Zr0.65Ti0.22Ta0.13O2.06 glass by r2SCAN+rVV10 (remark: a learned potential made the glass) => 300 K min. thermal conductivity (Cahill-Pohl) 1.1 W/(m K), Cahill-Pohl minimum thermal conductivity at high temperature 1.2 W/(m K), longitudinal sound velocity 5.80 km s⁻¹, vT 3.00 km s⁻¹